compound & symmetry & method & average volume per atom [A^3/atom] \\
\hline
AsCa$_{6}$Ni$_{2}$ & P$\bar{3}$m1, #164 & r²SCAN & 33.0 \\